Calculations on Sb4O7 (space group P-1) with DFT-r2SCAN yield an average electron effective mass of 0.85 m₀.